First-principles data

HfO6Ti2 [C2, #5]; MACE-MPA-0 (machine-learned potential); cell volume V (18 atoms): 371.2 Å³; volume per atom: 20.62 Å³
HfMg2N6Zr3 [P-1, #2]; r²SCAN; unit cell volume: 275.5 Å³; number of atoms in the cell: 24
Hg2Mg2Se3Te [P3m1, #156]; N12-SX; unit cell volume (8 atoms): 236.5 Å³
Al3MoSc2Ti2 [F222, #22]; GGA-PBEsol; unit-cell volume (32 atoms): 543.0 Å³
BiMn2O5 [Pbam]; vdW-DF2; unit cell volume: 398.7 Å³; number of atoms in the cell: 32
Sc3CoAl4 [Im-3m]; r²SCAN; volume of the unit cell: 284.4 Å³; number of formula units Z: 2
CsCu3O2 [P-3m1, #164]; PBEsol+U; unit cell volume: 121.9 Å³; number of formula units Z: 1
F6InSb [C2/m, #12]; SevenNet-0 (machine-learned potential); unit cell volume: 312.3 Å³; number of atoms in the cell: 16; volume per atom: 19.52 Å³
BaNd2S4 [Pnma]; HSE; unit cell volume (Z = 4): 770.8 Å³
Al2HfN2Zr5 [Amm2, #38]; MS-PBEl; unit cell volume: 348.0 Å³; number of formula units Z: 2
Cd2HgSe3 [I-4m2, #119]; vdW-DF-cx; unit cell volume (12 atoms): 353.6 Å³
C2MoTaV [R3m, #160]; PET-OMAD-S (machine-learned potential); volume of the unit cell (hexagonal axes, Z = 3): 168.7 Å³
ClRe3S4 [P-1, #2]; PET-OMAD-S+D3(BJ) (machine-learned potential); volume of the conventional unit cell: 299.8 Å³; number of atoms in the cell: 16
C4Hf2ScTa [P4/mmm, #123]; r²SCAN; unit cell volume (Z = 1): 96.80 Å³
Ba2S4Zr [I4/mmm, #139]; rev-vdW-DF2; unit cell volume: 385.7 Å³; number of formula units Z: 2
AlFeMn [I4mm, #107]; GGA-PBEsol; volume of the conventional unit cell: 66.84 Å³; number of formula units Z: 2; volume per atom: 11.14 Å³
AsLaPd [P63/mmc, #194]; r²SCAN+rVV10; volume of the unit cell: 132.8 Å³; number of atoms in the cell: 6; volume per atom: 22.14 Å³
CoSiV [P-62m, #189]; r²SCAN; unit cell volume: 107.1 Å³; number of atoms in the cell: 9
CaMg [R-3m]; MEAM (force field); unit-cell volume (hexagonal axes): 191.6 Å³; number of atoms in the cell: 6
Mg2S4SeZn3 [Imm2, #44]; r²SCAN; cell volume V: 428.0 Å³; number of formula units Z: 2; volume per atom: 21.40 Å³
OP2Zr6 [C2/m, #12]; r²SCAN; volume of the conventional unit cell (Z = 2): 319.9 Å³
F12Ta2Zn [R-3, #148]; r²SCAN+D4; unit-cell volume (hexagonal axes, 45 atoms): 608.4 Å³; volume per atom: 13.52 Å³
4Hb-tantalum disulphide; r²SCAN+D3(BJ); cell volume (12 atoms): 229.8 Å³
Ba3PS [P3m1]; r²SCAN+rVV10; volume of the unit cell (5 atoms): 209.6 Å³
C12H16N2OS [P-1, #2]; r²SCAN+rVV10; unit cell volume (Z = 2): 583.0 Å³
AlAsGa3N2Sb [Pmm2, #25]; r²SCAN; unit cell volume: 138.2 Å³; number of formula units Z: 1; volume per atom: 17.27 Å³
MgN2Ti3 [P63/mmc, #194]; r²SCAN; conventional cell volume: 155.0 Å³; number of atoms in the cell: 12; volume per atom: 12.92 Å³
body-centered cubic gold; PET-OMat-S (machine-learned potential); conventional cell volume: 36.01 Å³; number of atoms in the cell: 2; volume per atom: 18.00 Å³
2H-strontium nickelate; GGA-PBEsol; unit cell volume: 117.2 Å³; number of formula units Z: 2
tin(IV) oxide [C2221, #20]; MS2; volume of the unit cell: 540.9 Å³; number of atoms in the cell: 24
CdCs2O6S2 [R-3m, #166]; LDA; conventional cell volume (hexagonal axes): 551.1 Å³; number of formula units Z: 3; volume per atom: 16.70 Å³
Au2In3Sc2Zn [P-4m2, #115]; SevenNet-l3i5 (machine-learned potential); conventional cell volume: 160.4 Å³; number of atoms in the cell: 8